We ran r2SCAN on PbGd₂O₂ (I4/mmm) and found that its unit cell volume is 213.1 Å³ and its number of formula units Z is 2.